Simulation summary

| Formula | Symmetry | Method | Remark | Result |
|---|---|---|---|---|
| ScCrC<sub>2</sub> | Pmmn | DFT-r2SCAN | - | total magnetic moment 1.10 μB/formula unit |
| WBS<sub>3</sub> | R3m | HSE06+D3 | - | total spin moment 0.00 μB per formula unit |
| W<sub>15</sub>Mo<sub>16</sub>Pd | F-43m | DFT-r2SCAN | - | total magnetic moment per formula unit 0.00 μB |
| MgV<sub>2</sub>B<sub>6</sub> | R-3m | DFT-PBE | - | magnetic moment 0.00 μB/formula unit |
| Co3Ni2 | R-3m | DFT-r2SCAN | - | magnetic moment per formula unit 6.89 μB |
| TiWMoCo | Imm2 | PBEsol+SOC | another spin order may be lower | total magnetic moment 1.28 μB per formula unit |
| AuAlCl<sub>4</sub> | P-42c | HSE06+D3 | - | magnetic moment 0.00 μB/formula unit |
| CuSnF<sub>6</sub> | R-3 | DFT (LDA) | another spin order may be lower | magnetic moment 1.00 μB/formula unit |
| ZrTe<sub>3</sub> | P2<sub>1</sub>/m | DFT-PBE | - | magnetic moment per formula unit 0.00 μB |
| Lu(SeO<sub>3</sub>)Cl | Pnma | DFT-HSE06 | - | magnetic moment 0.00 μB/formula unit |
| RaCa<sub>5</sub>Bi<sub>4</sub> | P-3m1 | r2SCAN+rVV10 | - | net moment per formula unit 0.00 μB |
| Cr<sub>2</sub>SbTe<sub>6</sub> | P-31m | r2SCAN+rVV10 | other calculations of this phase find no net moment | net moment 4.78 μB per formula unit |
| V<sub>4</sub>Mn<sub>5</sub>Os | Cmmm | DFT-r2SCAN | doubtful; another spin order may be lower | total magnetic moment 8.87 μB/formula unit |
| MoRuB<sub>3</sub> | P6<sub>3</sub>mc | DFT-r2SCAN | - | net moment 0.00 μB/formula unit |
| V<sub>5</sub>Ga<sub>3</sub> | I4/mcm | DFT-r2SCAN | - | total magnetic moment per formula unit 0.00 μB |
| rutile HfO<sub>2</sub> | - | B3LYP | - | net magnetic moment per formula unit 0.00 μB |
| Cr<sub>4</sub>Ti<sub>5</sub>Si<sub>3</sub>O<sub>20</sub> | P1 | r2SCAN+U | the magnetic order is undecided | magnetic moment 4.00 μB per formula unit |
| HfFePtAl | F-43m | mBEEF | other calculations of this phase find no net moment | total spin moment per formula unit 1.00 μB |
| HfPdCo | I4mm | r2SCAN+rVV10 | another spin order may be lower | net magnetic moment 1.23 μB/formula unit |
| BaFeZnF<sub>6</sub> | P312 | rMS-RPBEl | another spin order may be lower | total magnetic moment 4.00 μB per formula unit |
| RbAlSe2 | C2/c | r2SCAN+rVV10 | - | total spin moment per formula unit 0.00 μB |
| MgPdBr<sub>6</sub> | Pnn2 | r2SCAN+rVV10 | - | magnetic moment 0.00 μB per formula unit |
| La<sub>5</sub>Bi<sub>2</sub>O<sub>12</sub> | C2/m | DFT-r2SCAN | - | net magnetic moment 0.00 μB per formula unit |
| IrTaO<sub>5</sub> | P-1 | r2SCAN+rVV10 | - | net magnetic moment 0.00 μB/formula unit |
| Co3Si | Cmcm | DFT-PBEsol | - | magnetic moment 2.93 μB/formula unit |
| Ti<sub>4</sub>SnO<sub>10</sub> | P-1 | DFT-r2SCAN | - | magnetic moment 0.00 μB/formula unit |
| TiSiGeNbO<sub>8</sub> | I-4m2 | WC | another spin order may be lower | magnetic moment 0.99 μB per formula unit |
| Ti<sub>2</sub>VSn | P4<sub>2</sub>/mmc | DFT-r2SCAN | - | magnetic moment per formula unit 0.00 μB |
| Sm<sub>3</sub>GaO<sub>6</sub> | Cmc2<sub>1</sub> | r2SCAN+rVV10 | 4f moments left out | total spin moment 0.00 μB per formula unit |
| Cs<sub>2</sub>KYI<sub>6</sub> | Fm-3m | DFT-r2SCAN | - | magnetic moment 0.00 μB per formula unit |
| BaSrPtHg | F-43m | DFT-r2SCAN | - | net magnetic moment per formula unit 0.00 μB |
| V<sub>5</sub>S<sub>8</sub> | C2/m | DFT-r2SCAN | - | magnetic moment 0.00 μB per formula unit |